Simulation summary

formula & symmetry & method & volume of the unit cell [Å³] & number of atoms in the cell \\
\hline
hexagonal close-packed Ge & - & PBE & 38.70 & 2 \\
C12H8CuN10 & P21/c & r2SCAN+rVV10 & 678.9 & 62 \\